SrBiNbO₅ (strontium bismuth niobium oxide) (P2₁/c) | DFT-r2SCAN | calculated band-gap energy: 2.83 eV